First-principles data

When Cl4 I2 Mo1 Tl2 (space group C2/m, monoclinic) is calculated with r2SCAN+U+rVV10, the cell volume V is 548.1 Å³, the number of atoms in the cell is 18 and the volume per atom is 30.45 Å³. We ran HSE06 on the Nb-Mn compound Nb5Mn (space group Cmmm, orthorhombic) and found that its unit cell volume (Z = 2) is 199.8 Å³. When Co2NbGe2 (space group I4/mmm) is calculated with HISS+SOC, the unit cell volume is 132.7 Å³ and the number of formula units Z is 2. When C1 Ge6 Si6 Sn1 (space group R3m, rhombohedral) is calculated with GGA-PBEsol, the unit cell volume (hexagonal axes, 42 atoms) is 864.3 Å³ and the volume per atom is 20.58 Å³. We ran LDA on 1T'-MoTe2 and found that its cell volume is 297.4 Å³ and its number of formula units Z is 4. We ran r2SCAN+rVV10 on Pd5Te4 (space group P3) and found that its unit-cell volume is 1629 Å³ and its number of formula units Z is 8. We ran rev-vdW-DF2 on SrYIr4 (space group F-43m) and found that its unit cell volume (Z = 4) is 442.0 Å³. We ran LDA on W4GeSi7 (space group Pmm2) and found that its cell volume V (12 atoms) is 161.0 Å³. We ran N12 on Ge1 Nb1 P1 (space group P4/nmm, tetragonal) and found that its cell volume V (6 atoms) is 90.94 Å³ and its volume per atom is 15.16 Å³. We ran r2SCAN+rVV10 on anticotunnite Li2S and found that its unit cell volume is 170.9 Å³ and its number of formula units Z is 4. When Cu1 O4 S1 (space group C2/c, monoclinic) is calculated with mBEEF, the volume of the conventional unit cell (Z = 4) is 321.4 Å³. When FeRhPdZn (space group F-43m) is calculated with r2SCAN+rVV10, the conventional cell volume (Z = 4) is 214.7 Å³ and the volume per atom is 13.42 Å³. We ran r2SCAN+rVV10 on Ba3PbSe4 (barium lead selenide) (space group Pm-3m, cubic) and found that its cell volume V is 274.7 Å³ and its number of atoms in the cell is 8. We ran GGA-PBEsol on OsAs4 (osmium arsenide) (space group C222_1, orthorhombic) and found that its unit cell volume (Z = 4) is 377.8 Å³. We ran Hartree-Fock on CsKAuBi (space group Ama2) and found that its volume of the unit cell is 754.7 Å³ and its number of formula units Z is 4. We ran r²SCAN on Ba6In2O9 (barium indium oxide) (space group I4/m, tetragonal) and found that its volume of the unit cell is 661.0 Å³ and its number of formula units Z is 2. When PbSn4Te5 (space group C2/m) is calculated with GGA-PBEsol, the unit cell volume is 630.9 Å³ and the number of atoms in the cell is 20. We ran GGA-PBE on TaNb3C4 (space group Cmmm) and found that its unit cell volume (16 atoms) is 180.1 Å³. We ran r²SCAN on LaNiRh2B (lanthanum nickel rhodium boride) (space group P4/mmm, tetragonal) and found that its unit-cell volume is 74.15 Å³ and its number of formula units Z is 1. We ran GGA-PBEsol on Sr2HfSnO6 (strontium hafnium tin oxide) (space group P4/mmm, tetragonal) and found that its unit-cell volume (10 atoms) is 135.8 Å³. When the Ti-Al compound Ti2Al (space group P6_3/mmc, hexagonal) is calculated with r2SCAN+D3(BJ), the unit cell volume (Z = 2) is 96.74 Å³. When orthorhombic YbCoO3 is calculated with r²SCAN, the unit cell volume (Z = 4) is 197.4 Å³ and the volume per atom is 9.869 Å³. When ordered Sn0.125Si0.875 (space group R3, rhombohedral) is calculated with PET-OMat-S (machine-learned potential), the cell volume V (hexagonal axes) is 476.5 Å³ and the number of atoms in the cell is 24. When Ru2GeSi (space group Pmn21) is calculated with PET-OMat-S (machine-learned potential), the unit cell volume (8 atoms) is 114.6 Å³.